{"compound": "wolframite-type ZnWO4", "method": "DFT-PBEsol", "unit cell volume (12 atoms) [Å³]": 131.6, "volume per atom [Å³]": 10.97}
{"compound": "ScMnBi2", "space_group": "Pnnm, no. 58", "method": "DFT (r2SCAN)", "conventional cell volume (Z = 2) [Å³]": 211.3, "volume per atom [Å³]": 26.41}
{"compound": "Bi2InTe2Se2Cl", "space_group": "Cm, no. 8", "method": "DFT-PBEsol", "volume of the unit cell [Å³]": 454.9, "number of atoms in the cell": 16, "volume per atom [Å³]": 28.43}
{"compound": "MgMo2Se7", "space_group": "P1, no. 1", "method": "r2SCAN+rVV10", "unit cell volume (80 atoms) [Å³]": 1851}
{"compound": "PtAu", "space_group": "R-3m, no. 166", "method": "MACE-MPA-0 (machine-learned potential)", "cell volume (hexagonal axes, Z = 3) [Å³]": 100.2}
{"compound": "TaNb4Fe4Ge4", "space_group": "I4/m", "method": "DFT (r2SCAN)", "cell volume (26 atoms) [Å³]": 392.6}
{"compound": "Rb2S", "space_group": "Pnma, no. 62", "method": "RPBE", "unit cell volume [Å³]": 475.5, "number of formula units Z": 4, "volume per atom [Å³]": 39.63}
{"compound": "HfO2", "space_group": "Pca21, no. 29", "method": "MACE-MPA-0 (machine-learned potential)", "unit-cell volume [Å³]": 134.9, "number of formula units Z": 4, "volume per atom [Å³]": 11.25}
{"compound": "Ga2SeS", "space_group": "P3m1, no. 156", "method": "PET-MAD-S 1.6+D3(BJ) (machine-learned potential)", "cell volume (16 atoms) [Å³]": 365.7}
{"compound": "CaPt2GaSi", "space_group": "I4mm, no. 107", "method": "LAK", "unit cell volume [Å³]": 185.3, "number of atoms in the cell": 10}
{"compound": "Sr2Sc2O5", "space_group": "C2/m, no. 12", "method": "SevenNet-l3i5+D3(BJ) (machine-learned potential)", "cell volume [Å³]": 264.8, "number of formula units Z": 2}
{"compound": "SiS2O6", "space_group": "P21/c, no. 14", "method": "DFT (r2SCAN)", "volume of the conventional unit cell [Å³]": 218.9, "number of formula units Z": 2}
{"compound": "Mo2NbN3", "space_group": "P-3m1, no. 164", "method": "DFT-PBEsol", "cell volume [Å³]": 60.39, "number of formula units Z": 1}
{"compound": "Ga2AlP3", "space_group": "P3m1, no. 156", "method": "PBE+D4", "cell volume [Å³]": 241.4, "number of atoms in the cell": 12}
{"compound": "NaInS2", "space_group": "P2/m", "method": "r2SCAN+rVV10", "unit cell volume (Z = 5) [Å³]": 409.2}
{"compound": "GeSi2", "space_group": "P3m1", "method": "GFN1-xTB (tight binding)", "volume of the unit cell (Z = 4) [Å³]": 272.3}
{"compound": "InB3N4", "space_group": "Pmm2, no. 25", "method": "DFT (LDA)", "remark": "doubtful: it relaxed to a cell whose proportions differ from the given one's by over 8%", "cell volume [Å³]": 83.69, "number of formula units Z": 1, "volume per atom [Å³]": 10.46}
{"compound": "CdI2-type VCl2", "method": "PBE+U", "unit-cell volume (Z = 1) [Å³]": 78.72}
{"compound": "CoGaGe", "space_group": "F-43m, no. 216", "method": "DFT (r2SCAN)", "unit cell volume (12 atoms) [Å³]": 174.3}
{"compound": "PtZrSe3Te", "space_group": "Pm, no. 6", "method": "rev-vdW-DF2", "unit cell volume (6 atoms) [Å³]": 143.2}
{"compound": "LaNi2GeP", "space_group": "I4mm, no. 107", "method": "r2SCAN+rVV10", "cell volume [Å³]": 161.6, "number of atoms in the cell": 10}
{"compound": "B3 ZnO", "method": "PBE+D3(BJ)", "cell volume V [Å³]": 96.96, "number of formula units Z": 4}
{"compound": "Ag15In8Ga8MoTe16Se16", "space_group": "P2", "method": "r2SCAN+rVV10", "volume of the conventional unit cell (64 atoms) [Å³]": 1846}
{"compound": "TcRuAl2", "space_group": "Fm-3m", "method": "DFT-PBEsol", "conventional cell volume [Å³]": 216.0, "number of atoms in the cell": 16, "volume per atom [Å³]": 13.50}
{"compound": "OsBe2", "space_group": "Fd-3m, no. 227", "method": "DFT-PBE", "unit cell volume [Å³]": 232.6, "number of formula units Z": 8}
{"compound": "YInS2", "space_group": "R-3m, no. 166", "method": "hybrid DFT (HSE06)", "conventional cell volume (hexagonal axes) [Å³]": 308.7, "number of formula units Z": 3}
{"compound": "TaCu3Al2", "space_group": "P63/mmc", "method": "EAM (force field)", "remark": "doubtful: it relaxed to a cell whose proportions differ from the given one's by over 8%", "unit cell volume [Å³]": 173.2, "number of atoms in the cell": 12, "volume per atom [Å³]": 14.43}
{"compound": "La4PTe2O", "space_group": "P2/m, no. 10", "method": "DFT-PBEsol", "volume of the conventional unit cell [Å³]": 213.3, "number of atoms in the cell": 8}
{"compound": "AlRhCu2", "space_group": "P4/mmm, no. 123", "method": "SevenNet-l3i5 (machine-learned potential)", "volume of the unit cell [Å³]": 52.31, "number of atoms in the cell": 4}
{"compound": "Cu3AsS2Se2", "space_group": "C2", "method": "DFT-PBEsol", "conventional cell volume [Å³]": 309.3, "number of formula units Z": 2, "volume per atom [Å³]": 19.33}
{"compound": "L12 Fe3Pt", "space_group": "Pm-3m", "method": "DFT-PBE", "volume of the conventional unit cell (Z = 1) [Å³]": 52.65, "volume per atom [Å³]": 13.16}
{"compound": "Sc2RuIr", "space_group": "Fm-3m, no. 225", "method": "DFT (r2SCAN)", "unit cell volume (16 atoms) [Å³]": 263.4, "volume per atom [Å³]": 16.46}